Simulation summary

orthorhombic Nb$_3$Ti$_2$Ge$_3$ (space group No. 63)
functional: r2SCAN
Ge 4p PDOS per atom integrated over occupied states: 3.0
band center ε_4p − E$_F$ of occupied Ge states: -3.38 eV

monoclinic WHgBa$_2$O$_6$ (space group No. 12)
functional: r2SCAN
O 2p PDOS per atom integrated over occupied states: 5.1
O 2p-band center vs. VBM (occupied states): -2.25 eV

cubic PtCoHfMg (space group No. 216)
functional: r2SCAN
Hf 5d PDOS per atom integrated over occupied states: 3.3
band center ε_5d − E$_F$ of occupied Hf states: -2.75 eV
Co 3d PDOS per atom integrated over occupied states: 7.9
band center ε_3d − E$_F$ of occupied Co states: -2.03 eV
Pt 5d PDOS per atom integrated over occupied states: 9.0
band center ε_5d − E$_F$ of occupied Pt states: -4.14 eV

TiVH4 (space group P4/mmm)
functional: r2SCAN
Ti 3d PDOS per atom integrated over occupied states: 3.0
band center ε_3d − E$_F$ of occupied Ti states: -2.90 eV
V 3d PDOS per atom integrated over occupied states: 4.0
band center ε_3d − E$_F$ of occupied V states: -2.40 eV
H 1s PDOS per atom integrated over occupied states: 1.2
band center ε_1s − E$_F$ of occupied H states: -6.67 eV

rhombohedral Ga$_2$ZnNiSc$_4$ (space group No. 166)
functional: r2SCAN
Sc 3d PDOS per atom integrated over occupied states: 1.9
band center ε_3d − E$_F$ of occupied Sc states: -1.91 eV
Ni 3d PDOS per atom integrated over occupied states: 8.9
band center ε_3d − E$_F$ of occupied Ni states: -1.93 eV
Zn 3d PDOS per atom integrated over occupied states: 9.9
band center ε_3d − E$_F$ of occupied Zn states: -7.48 eV

Mg2RhZn6 (space group P42/mnm)
functional: r2SCAN
Rh 4d PDOS per atom integrated over occupied states: 8.9
band center ε_4d − E$_F$ of occupied Rh states: -2.39 eV
Zn 3d PDOS per atom integrated over occupied states: 10
band center ε_3d − E$_F$ of occupied Zn states: -7.79 eV

rhombohedral Li$_5$NCl$_2$ (space group No. 166)
functional: r2SCAN
N 2p PDOS per atom integrated over occupied states: 5.0
N 2p-band center vs. VBM (occupied states): -1.05 eV
Cl 3p PDOS per atom integrated over occupied states: 5.7
Cl 3p-band center vs. VBM (occupied states): -5.50 eV

orthorhombic VBiPb$_2$O$_6$ (space group No. 62)
functional: r2SCAN
Pb 6s PDOS per atom integrated over occupied states: 1.8
Pb 6s-band center vs. VBM (occupied states): -5.38 eV
Pb 6p PDOS per atom integrated over occupied states: 1.0
Pb 6p-band center vs. VBM (occupied states): -2.75 eV
Bi 6s PDOS per atom integrated over occupied states: 1.8
Bi 6s-band center vs. VBM (occupied states): -8.12 eV

triclinic MnMoO$_3$(SeO$_3$)·H$_2$O (space group No. 2)
functional: r2SCAN+U
Mn 3d PDOS per atom integrated over occupied states: 5.1
Mn 3d-band center vs. VBM (occupied states): -2.42 eV
Mo 4d PDOS per atom integrated over occupied states: 3.3
Mo 4d-band center vs. VBM (occupied states): -5.58 eV
H 1s PDOS per atom integrated over occupied states: 0.3
H 1s-band center vs. VBM (occupied states): -8.27 eV

orthorhombic ScAuSrTe$_3$ (space group No. 62)
functional: r2SCAN+rVV10
Te 5p PDOS per atom integrated over occupied states: 4.8
Te 5p-band center vs. VBM (occupied states): -2.97 eV

hexagonal AlPt$_2$La (space group No. 194)
functional: r2SCAN
Al 3p PDOS per atom integrated over occupied states: 2.1
band center ε_3p − E$_F$ of occupied Al states: -3.65 eV

Y2CoGe6 (space group Amm2)
functional: r2SCAN
Ge 4p PDOS per atom integrated over occupied states: 2.7
band center ε_4p − E$_F$ of occupied Ge states: -3.16 eV

TaSe3 (space group P21/m)
functional: r2SCAN+rVV10
Ta 5d PDOS per atom integrated over occupied states: 3.8
Se 4p PDOS per atom integrated over occupied states: 4.3
band center ε_4p − E$_F$ of occupied Se states: -3.41 eV

orthorhombic CoYSi$_2$ (space group No. 63)
functional: r2SCAN
Y 4d PDOS per atom integrated over occupied states: 2.2
band center ε_4d − E$_F$ of occupied Y states: -2.86 eV
Co 3d PDOS per atom integrated over occupied states: 8.1
band center ε_3d − E$_F$ of occupied Co states: -1.75 eV
Si 3p PDOS per atom integrated over occupied states: 2.9
band center ε_3p − E$_F$ of occupied Si states: -3.61 eV

orthorhombic Ga$_2$EuSe$_4$ (space group No. 66)
functional: r2SCAN+rVV10
Eu 5d PDOS per atom integrated over occupied states: 1.2
Eu 4f PDOS per atom integrated over occupied states: 7.0
Eu 4f-band center vs. VBM (occupied states): -0.07 eV
Ga 4s PDOS per atom integrated over occupied states: 1.0
Ga 4s-band center vs. VBM (occupied states): -8.50 eV
Ga 4p PDOS per atom integrated over occupied states: 1.7

RhIrZnIn (space group F-43m)
functional: r2SCAN
In 5s PDOS per atom integrated over occupied states: 1.2
band center ε_5s − E$_F$ of occupied In states: -6.74 eV
In 5p PDOS per atom integrated over occupied states: 2.3
band center ε_5p − E$_F$ of occupied In states: -4.02 eV

triclinic Mo$_5$V$_2$Ti$_4$ (space group No. 2)
functional: r2SCAN
Ti 3d PDOS per atom integrated over occupied states: 2.9
band center ε_3d − E$_F$ of occupied Ti states: -1.47 eV
V 3d PDOS per atom integrated over occupied states: 3.9
band center ε_3d − E$_F$ of occupied V states: -1.36 eV
Mo 4d PDOS per atom integrated over occupied states: 5.4
band center ε_4d − E$_F$ of occupied Mo states: -2.15 eV

orthorhombic CrAg$_5$Br$_8$ (space group No. 65)
functional: r2SCAN+U+rVV10
Ag 4d PDOS per atom integrated over occupied states: 9.9
Ag 4d-band center vs. VBM (occupied states): -2.69 eV
Cr 3d PDOS per atom integrated over occupied states: 4.5
Cr 3d-band center vs. VBM (occupied states): -3.51 eV
Br 4p PDOS per atom integrated over occupied states: 5.5
Br 4p-band center vs. VBM (occupied states): -3.25 eV

tetragonal Pd$_2$RhCaB (space group No. 123)
functional: r2SCAN
Rh 4d PDOS per atom integrated over occupied states: 8.5
band center ε_4d − E$_F$ of occupied Rh states: -2.41 eV
Pd 4d PDOS per atom integrated over occupied states: 9.3
band center ε_4d − E$_F$ of occupied Pd states: -3.49 eV
B 2p PDOS per atom integrated over occupied states: 2.5
band center ε_2p − E$_F$ of occupied B states: -4.52 eV

Na2Tl2Se3 (space group C2/m)
functional: r2SCAN+rVV10
Tl 6s PDOS per atom integrated over occupied states: 1.6
Tl 6s-band center vs. VBM (occupied states): -5.37 eV
Tl 6p PDOS per atom integrated over occupied states: 1.3
Se 4p PDOS per atom integrated over occupied states: 4.7
Se 4p-band center vs. VBM (occupied states): -2.08 eV

orthorhombic TaLiRb$_2$Te$_4$ (space group No. 70)
functional: r2SCAN+rVV10
Te 5p PDOS per atom integrated over occupied states: 4.7
Te 5p-band center vs. VBM (occupied states): -1.83 eV

tetragonal In$_3$ScF$_6$ (space group No. 87)
functional: r2SCAN
Sc 3d PDOS per atom integrated over occupied states: 1.0
Sc 3d-band center vs. VBM (occupied states): -5.11 eV
In 5s PDOS per atom integrated over occupied states: 1.8
In 5s-band center vs. VBM (occupied states): -2.06 eV
In 5p PDOS per atom integrated over occupied states: 0.5
In 5p-band center vs. VBM (occupied states): -4.33 eV

tetragonal GaAg$_{15}$Mg$_4$ (space group No. 123)
functional: r2SCAN
Ag 4d PDOS per atom integrated over occupied states: 9.9
band center ε_4d − E$_F$ of occupied Ag states: -5.11 eV
Ga 4s PDOS per atom integrated over occupied states: 1.5
band center ε_4s − E$_F$ of occupied Ga states: -6.31 eV
Ga 4p PDOS per atom integrated over occupied states: 2.7
band center ε_4p − E$_F$ of occupied Ga states: -3.25 eV

rhombohedral CeLa$_3$K$_4$Te$_8$ (space group No. 166)
functional: r2SCAN+rVV10
K 3p PDOS per atom integrated over occupied states: 6.0
K 3p-band center vs. VBM (occupied states): -14.13 eV
La 5d PDOS per atom integrated over occupied states: 1.8
La 4f PDOS per atom integrated over occupied states: 0.2
La 4f-band center vs. VBM (occupied states): -1.47 eV
Ce 5d PDOS per atom integrated over occupied states: 1.8